[r²SCAN+rVV10] Sc2MoO6 (P42/mnm): unit cell volume = 208.6 Å³, number of formula units Z = 2, volume per atom = 11.59 Å³
[r²SCAN+rVV10] Ni₂₃Ge₆Se₄ (C222, #21): unit cell volume = 817.1 Å³, number of atoms in the cell = 66
[r²SCAN] IrTeSe₂ (P1, #1): unit cell volume (Z = 2) = 195.1 Å³
[PBE] CeMoO₄Cl (Pc, #7): unit cell volume (28 atoms) = 449.4 Å³
[r²SCAN+D3(BJ)] C₇H₈O₂Te (P1̄, #2): unit cell volume = 380.9 Å³, number of atoms in the cell = 36, volume per atom = 10.58 Å³
[PBEsol] ZrTiSi₄ (Amm2, #38): unit cell volume = 183.5 Å³, number of formula units Z = 2, volume per atom = 15.29 Å³
[r²SCAN] BeCrO₄ (beryllium chromate) (I4̄, #82): unit cell volume = 177.8 Å³, number of formula units Z = 2
[LDA] Ti₃CuAl₂ (P4/mmm, #123): unit cell volume = 87.68 Å³, number of formula units Z = 1, volume per atom = 14.61 Å³
[PBEsol] PbMgS₂ (I4̄2d, #122): unit cell volume (16 atoms) = 446.7 Å³
[r²SCAN+rVV10] C₁₅H₉BrMnN₃O₃ (P1̄, #2): unit cell volume = 724.5 Å³, number of formula units Z = 2
[r²SCAN] WRe8C (R3m): unit cell volume (hexagonal axes) = 417.3 Å³, number of formula units Z = 3, volume per atom = 13.91 Å³
[r²SCANh] Pb₄Y₃F₁₇ (R3̄, #148): unit cell volume (hexagonal axes) = 1994 Å³, number of atoms in the cell = 144
[vdW-DF3-opt2] LaZr (Pm-3m): unit cell volume (2 atoms) = 55.08 Å³
[rVV10] YLuAt₆ (Amm2, #38): unit cell volume (16 atoms) = 660.0 Å³, volume per atom = 41.25 Å³
[r²SCAN] Na₃Ca₃IO₈ (R3̄m, #166): unit cell volume (hexagonal axes) = 647.6 Å³, number of formula units Z = 3
[HISS] BaV₂O₆ (barium metavanadate) (Pbam, #55): unit cell volume (Z = 2) = 234.1 Å³, volume per atom = 13.01 Å³
[PET-OMat-S (machine-learned potential)] NaAlS₂ (C2, #5): unit cell volume = 532.9 Å³, number of formula units Z = 4
[GFN1-xTB (tight binding)] CoNi₃Si₈ (Pmmm, #47): unit cell volume = 174.4 Å³, number of formula units Z = 1
[RPBE] α-Ta5Si3 (I4/mcm): unit cell volume (Z = 4) = 520.3 Å³, volume per atom = 16.26 Å³
[PBEsol] Co₂As (dicobalt arsenide) (I4/mmm, #139): unit cell volume = 74.87 Å³, number of formula units Z = 2
[PBEsol] In₂Al₅P₂Sb₅ (Cm, #8): unit cell volume = 776.1 Å³, number of formula units Z = 2, volume per atom = 27.72 Å³
[LDA] Ga₂Al₃PSb₄ (R3m, #160): unit cell volume (hexagonal axes) = 796.9 Å³, number of atoms in the cell = 30
[PBEsol] Sc₂GaBiO₆ (Cm, #8): unit cell volume = 235.5 Å³, number of atoms in the cell = 20, volume per atom = 11.78 Å³
[PBE] MgZnO2 (P3m1): unit cell volume = 49.03 Å³, number of atoms in the cell = 4, volume per atom = 12.26 Å³